Calculations on a cubic VH<sub>2</sub>(111)/rhombohedral InSe(0001) junction with r2SCAN+rVV10 yield a shortest distance across of 2.51 Å and an interface dipole of 0.22 eV. Calculations on P4/mmm NbRu(101) on Pna21 ZnCl2(010) with r2SCAN+rVV10 yield a shortest distance across of 2.37 Å and an interface dipole of -0.34 eV. With r2SCAN+rVV10, we obtain for an orthorhombic RuB<sub>2</sub>(100)/orthorhombic InS(010) junction, coincidence cell 2 a shortest distance across of 1.90 Å and an interface dipole of -0.428 eV. With r2SCAN+rVV10, we obtain for a cuprite Cu<sub>2</sub>O(111)/4H SiC(0001)B junction, coincidence cell 2 a shortest distance across of 1.88 Å. Calculations on Pnma TiSi(001) on Pm-3m ScF3(110) with r2SCAN+rVV10 yield a shortest distance across of 1.92 Å and an interface dipole of -1.78 eV. With r2SCAN+rVV10, we obtain for an orthorhombic Nb<sub>3</sub>B<sub>4</sub>(001)/cubic K<sub>2</sub>PdCl<sub>6</sub>(110) junction a shortest distance across of 2.52 Å and an interface dipole of -2.42 eV. Calculations on a hexagonal Tc(10-11)/β-BaCu<sub>4</sub>S<sub>3</sub>(010) junction with r2SCAN+rVV10 yield a shortest distance across of 2.35 Å and an interface dipole of 2.36 eV. With r2SCAN+rVV10, we obtain for Fm-3m Au(111) on Fm-3m Na2S(111) a shortest distance across of 2.70 Å and an interface dipole of 2.26 eV. With r2SCAN+rVV10, we obtain for Fm-3m TiN(100) on R3m InSe(0001) a shortest distance across of 3.03 Å and an interface dipole of -1.33 eV. Calculations on Pm-3m MgAg(111) on R-3m NaYS2(0001) with r2SCAN+rVV10 yield a shortest distance across of 2.58 Å and an interface dipole of 2.60 eV. With r2SCAN+rVV10, we obtain for a cuprite Cu<sub>2</sub>O(110)/monoclinic As<sub>2</sub>Se<sub>3</sub>(010) junction a shortest distance across of 2.28 Å and an interface dipole of 0.10 eV. With r2SCAN+rVV10, we obtain for a hexagonal YB<sub>2</sub>(11-20)/orthorhombic GeSe(100) junction a shortest distance across of 2.02 Å and an interface dipole of -1.15 eV. With r2SCAN+rVV10, we obtain for a fcc Th(111)/fluorite CaF<sub>2</sub>(111) junction a shortest distance across of 2.53 Å. Calculations on a tetragonal TiAl<sub>3</sub>(101)/tetragonal SnO<sub>2</sub>(100) junction, coincidence cell 2 with r2SCAN+rVV10 yield a shortest distance across of 1.76 Å and an interface dipole of -1.60 eV. Calculations on a tetragonal MnIr(110)/tetragonal NbP(001) junction with r2SCAN+rVV10 yield a shortest distance across of 2.41 Å. Calculations on a tetragonal CuAl<sub>2</sub>(101)/monoclinic Al<sub>2</sub>O<sub>3</sub>(100) junction with r2SCAN+rVV10 yield a shortest distance across of 2.05 Å and an interface dipole of 1.05 eV. With r2SCAN+rVV10, we obtain for a hexagonal Ti<sub>2</sub>AlC(0001)/cubic CuI(110) junction a shortest distance across of 2.52 Å and an interface dipole of 0.971 eV. With r2SCAN+rVV10, we obtain for a monoclinic Ni<sub>3</sub>Sn<sub>4</sub>(20-1)/orthorhombic LaOS(111) junction a shortest distance across of 2.07 Å and an interface dipole of 1.57 eV. Calculations on a tetragonal Sr<sub>4</sub>As<sub>2</sub>O(001)/trirutile Bi<sub>2</sub>MgO<sub>6</sub>(100) junction with r2SCAN+rVV10 yield a shortest distance across of 1.88 Å. Calculations on a trigonal Ti<sub>6</sub>O(0001)/tetragonal HfO<sub>2</sub>(001) junction with r2SCAN+rVV10 yield a shortest distance across of 2.07 Å and an interface dipole of 0.96 eV. Calculations on a fcc Pt(111)/monoclinic Bi<sub>2</sub>O<sub>3</sub>(010) junction with r2SCAN+rVV10 yield a shortest distance across of 2.04 Å and an interface dipole of 1.83 eV. With r2SCAN+rVV10, we obtain for a cubic Cu<sub>3</sub>TaSe<sub>4</sub>(100)/tetragonal BaMoO<sub>4</sub>(001) junction a shortest distance across of 2.02 Å. With r2SCAN+rVV10, we obtain for a tetragonal SrGa<sub>4</sub>(112)/trigonal HfSe<sub>2</sub>(0001) junction a shortest distance across of 2.61 Å and an interface dipole of -1.22 eV. With r2SCAN+rVV10, we obtain for a fcc Pt(111)/cubic ZrO<sub>2</sub>(111) junction a shortest distance across of 2.15 Å and an interface dipole of 0.548 eV. With r2SCAN+rVV10, we obtain for Fm-3m Al(100) on Pnma YF3(010) a shortest distance across of 2.00 Å and an interface dipole of 0.88 eV. With r2SCAN+rVV10, we obtain for a monoclinic XeF<sub>4</sub>(10-2)/tetragonal Pb<sub>2</sub>ZrTiO<sub>6</sub>(100) [perovskite (110)] junction a shortest distance across of 1.97 Å. With r2SCAN+rVV10, we obtain for a tetragonal Zr<sub>5</sub>Te<sub>4</sub>(110)/cubic SrS(100) junction a shortest distance across of 2.85 Å and an interface dipole of 1.04 eV. With r2SCAN+rVV10, we obtain for a rhombohedral Ti<sub>5</sub>Al<sub>2</sub>C<sub>3</sub>(0001)/cubic HfO<sub>2</sub>(111) junction a shortest distance across of 2.12 Å and an interface dipole of 1.36 eV. With r2SCAN+rVV10, we obtain for Fm-3m LaBi(100) on Pbca ZnAs(100) a shortest distance across of 2.76 Å and an interface dipole of -1.04 eV. With r2SCAN+rVV10, we obtain for Cmcm Y3Ge4(001) on Cmcm InPO4(011) a shortest distance across of 2.16 Å and an interface dipole of -2.55 eV. With r2SCAN+rVV10, we obtain for a rhombohedral Sb(0001)/cubic CsAu(110) junction a shortest distance across of 2.77 Å and an interface dipole of 1.76 eV. With r2SCAN+rVV10, we obtain for an orthorhombic Ir<sub>2</sub>Si(010)/half-Heusler HoNiSb(110) junction a shortest distance across of 2.22 Å and an interface dipole of 1.61 eV.